Calculated properties

Formula; Symmetry; System; Functional; Remark; Result
Li₂US₄; Imma; -; DFT-r2SCAN; -; ΔE(VB1–VB2) 0.00 eV
MgZn₃; Pmmn; -; DFT-r2SCAN; -; "electric field gradient Vzz at Mg 0.32 ×10²¹ V/m²; asymmetry parameter of the electric field gradient at Mg 0.52; Mg quadrupolar coupling constant CQ (absolute value) 1.55 MHz; frequency of the uppermost Mg NQR line 0.443 MHz"
Ba4YMn3O12; R-3m; at 600 K; r²SCAN+U; -; "lattice thermal conductivity 1.2 W m⁻¹ K⁻¹; lattice thermal conductivity κl in the absence of isotopic disorder 1.2 W m⁻¹ K⁻¹; κph with boundary scattering for 100 nm grains 1.2 W m⁻¹ K⁻¹; lattice heat diffusivity 0.43 mm²/s; ρc_v 2.81 MJ/(m³ K); heat-capacity-weighted phonon–phonon linewidth in per cent of frequency 5.2"
Fe₂Rh₃Cu; P4/mmm; -; DFT-r2SCAN; -; "orbital-resolved DOS at EF for Fe 3d (eV⁻¹ per Fe atom) 0.24; orbital-resolved DOS at EF for Rh 4d (eV⁻¹ per Rh atom) 0.36; orbital-resolved DOS at EF for Cu 3d (eV⁻¹ per Cu atom) 0.31"
Ta₂NbMoB₄; Amm2; neutral interstitial hydrogen (Hᵢ), 24-atom cell, from the pure elements; BEEF-vdW; doubtful: it includes the strain energy of another functional's geometry; formation enthalpy 1.10 eV
CrTiTe4; P2/m; -; r²SCAN+rVV10; -; DOS at EF 0.34 per eV per atom
BaFe(SeO₄)₂; P1̄; -; r²SCAN+U; -; "maximum phonon wavenumber 907 cm⁻¹; zone-center wavenumber νLO of the highest longitudinal mode 902 cm⁻¹; mean phonon frequency 371 cm⁻¹; equivalent Debye temperature for the first phonon frequency moment 711 K; largest phonon band gap 338 cm⁻¹; ZPE 68.9 meV per atom"
ZrNbCSi; P3̄m1; -; DFT (LDA); -; cell volume per atom 14.6 A^3/atom